| Compound | Method | Remark | High-frequency relative permittivity ε<sub>∞</sub> of the film normal to the interface |
|---|---|---|---|
| film of cubic SrF<sub>2</sub> (111) on hexagonal Ru (0001) | r2SCAN+rVV10 | this method missed its lab check | 2.18 |